We ran r2SCAN on ScAl3 (scandium trialuminide) (R-3m) and found that its mean Bader basin volume (Sc) is 11.7 Å³ and its mean Bader basin volume (Al) is 18.9 Å³.

When Sc4Ru3Ir (I4/mmm) is calculated with r2SCAN, the mean Bader basin volume (Sc) is 9.8 Å³, the mean Bader basin volume (Ru) is 22.1 Å³ and the mean Bader basin volume (Ir) is 24.8 Å³.